First-principles data

Formula & Symmetry & Method & Remark & Result \\
\hline
LiInP₂Se₆ & P3̄1c, trigonal & r2SCAN+rVV10 & - & unit cell volume 480.0 Å³; number of atoms in the cell 20 \\
AgCuGa₄ & P4/mmm, tetragonal & MACE-MPA-0 (machine-learned potential) & - & unit cell volume 110.2 Å³; number of atoms in the cell 6 \\
NbRuCoGa & F4̄3m, cubic & LAK & - & unit cell volume (Z = 4) 233.9 Å³ \\
IrPtGeSi & Pmn21 & SevenNet-0 (machine-learned potential) & - & unit cell volume 125.0 Å³; number of atoms in the cell 8; volume per atom 15.63 Å³ \\
NaAlSe₂ & C2/m, monoclinic & r2SCAN & - & unit cell volume (Z = 4) 495.6 Å³ \\
WPtGe & Pnma, orthorhombic & PET-OMat-S (machine-learned potential) & - & unit cell volume 187.1 Å³; number of formula units Z 4 \\
ilmenite sodium bismuthate & R3̄, rhombohedral & MS2 & - & unit cell volume (hexagonal axes) 430.2 Å³; number of formula units Z 6 \\
Na₃TaNb₂O₉ & P3̄m1, trigonal & PBE & - & unit cell volume 188.6 Å³; number of formula units Z 1 \\
wurtzite aluminum arsenide & P6₃mc, hexagonal & PW91 & - & unit cell volume (Z = 2) 93.97 Å³ \\
Bi₂NF₃ & P4̄m2, tetragonal & r2SCAN+rVV10 & - & unit cell volume (Z = 1) 88.68 Å³ \\
LaCu4In & F-43m & r2SCAN+D3(BJ) & - & unit cell volume (24 atoms) 389.9 Å³ \\
Sr₂Au₂Ga₃ & C2/m, monoclinic & r2SCAN & - & unit cell volume (14 atoms) 344.8 Å³ \\
Hg₈S₃O₂SeTe₂ & Pmm2, orthorhombic & PBEsol & - & unit cell volume (Z = 1) 410.1 Å³; volume per atom 25.63 Å³ \\
hafnium germanate (HfGeO₄) & Cmmm, orthorhombic & LDA & - & unit cell volume 128.9 Å³; number of formula units Z 2; volume per atom 10.74 Å³ \\
TlGaF₆ & R3̄, rhombohedral & TM & - & unit cell volume (hexagonal axes, 24 atoms) 309.3 Å³ \\
In2CO & Fd-3m & MACE-MPA-0 (machine-learned potential) & - & unit cell volume (Z = 16) 898.2 Å³ \\
TiNbC2 & P-6m2 & HISS & - & unit cell volume 49.27 Å³; number of formula units Z 1 \\
AlSnAsO₄ & Pmc2₁, orthorhombic & r2SCAN+rVV10 & - & unit cell volume (Z = 4) 366.5 Å³ \\
Ti₆MoNi & I4/mmm, tetragonal & EAM (force field) & doubtful: it relaxed to a cell whose proportions differ from the given one's by over 8% & unit cell volume (Z = 2) 266.5 Å³ \\
quartz (silica) & P3₂21, trigonal & non-SCC DFTB (tight binding) & - & unit cell volume 110.7 Å³; number of formula units Z 3 \\
TiNi₂ & Fd3̄m, cubic & HISS+SOC & - & unit cell volume (24 atoms) 289.1 Å³; volume per atom 12.05 Å³ \\
CdO & P63/mmc & optB88-vdW & - & unit cell volume (4 atoms) 72.80 Å³; volume per atom 18.20 Å³ \\
Cr₃Fe₂Si₃ & Ibam, orthorhombic & PBE & - & unit cell volume 368.3 Å³; number of formula units Z 4 \\
Pd₃Zn₄ & Immm, orthorhombic & r2SCAN & - & unit cell volume (14 atoms) 194.9 Å³; volume per atom 13.92 Å³ \\
Li₂ZnSiSe₄ & I4̄, tetragonal & r2SCAN+rVV10 & - & unit cell volume (Z = 2) 357.9 Å³ \\
TiMo₃C₄ & P6̄m2, hexagonal & MACE-MPA-0 (machine-learned potential) & - & unit cell volume (Z = 1) 83.50 Å³ \\
GaAl₄BP₆ & Cm, monoclinic & GFN1-xTB (tight binding) & - & unit cell volume 478.7 Å³; number of formula units Z 2 \\
Ca2PbO4 & Pbam & r2SCAN+rVV10 & - & unit cell volume (14 atoms) 191.1 Å³; volume per atom 13.65 Å³ \\
In₂AlNAs₂ & I4̄m2, tetragonal & PBEsol & - & unit cell volume (12 atoms) 260.0 Å³ \\
ZrTiSi2 & Pmmn & PET-OMAD-S (machine-learned potential) & - & unit cell volume 129.8 Å³; number of formula units Z 2 \\
TaNbN2 & P-6m2 & PBEsol & - & unit cell volume (4 atoms) 42.59 Å³ \\
Sc2Zn5In & Amm2 & PBEsol & - & unit cell volume 268.9 Å³; number of formula units Z 2 \\